| formula | space group | case | theory | result |
|---|---|---|---|---|
| CaZrS3 | Pnma | - | DFT-r2SCAN | first moment of the normalized calcium partial phonon density of states 171 cm⁻¹; first moment of the normalized zirconium partial phonon density of states 160 cm⁻¹; first moment of the normalized sulfur partial phonon density of states 239 cm⁻¹ |
| CuIrF6 | P-1 | (111) surface, ending in half a plane of F over 2 F and CuIr, from the bulk band edges | DFT-HSE06 | surface ionization potential 8.6 eV |
| PtRu₂Ta₃ | Cmmm | - | DFT-r2SCAN | absorption cross section per unit volume of a small sphere in water from 400 to 700 nm 9.7 μm²/μm³; absorption cross section per unit volume of a small sphere in water from 700 to 1350 nm 5.1 μm²/μm³ |
| C₄H₇N₈NaO₃ | P1̄ | - | r²SCAN+rVV10 | elastic constant C44 21.9 GPa; elastic constant C55 3.0 GPa; elastic constant C66 4.2 GPa; elastic constant C14 -1.0 GPa; elastic constant C15 -1.4 GPa; elastic constant C16 1.0 GPa |
| Sc3ZnGa2 | P-3m1 | - | DFT-r2SCAN | absorption cross section per unit volume of a small sphere in water from 400 to 700 nm 14 μm²/μm³; absorption cross section per unit volume of a small sphere in water from 700 to 1350 nm 3.1 μm²/μm³ |
| Ni12GaSn3 | P4/mmm | - | r²SCAN + spin-orbit coupling | spin magnetisation 0.09 T |
| Ir₂Mn | Cmmm | - | PBEsol+SOC | DOS within ~0.2 eV of E_F 0.953 states/eV per atom; largest on-site spin moment 2.717 Bohr magnetons; maximum absolute local orbital moment 0.122 Bohr magnetons |
| Sr7Mn4O15 | P21/c | - | r²SCAN+U | average atomic basin volume of strontium from Bader analysis 16.3 Å³; average atomic basin volume of manganese from Bader analysis 6.5 Å³; average atomic basin volume of oxygen from Bader analysis 13.4 Å³ |